Calculated properties

compound; symmetry; method; nearest neighbours (H–N) [Å]; nearest neighbours (H–O) [Å]; nearest neighbours (C–H) [Å]; nearest neighbours (C–O) [Å]; nearest neighbours (C–N) [Å]; nearest neighbours (C–C) [Å]
C15H11NO4; P-1; r²SCAN+rVV10; 1.05; 1.07; 1.08; 1.22; 1.31; 1.37